{"compound": "HfFePd6", "space_group": "P4/mmm", "method": "r²SCAN", "saturation magnetic polarisation J_s [T]": 0.43, "P(E_F) [%]": -16}
{"compound": "Sc2AsTe", "space_group": "R3m", "method": "r²SCAN", "total DOS at the Fermi energy calculated with SOC [per eV per atom]": 0.58}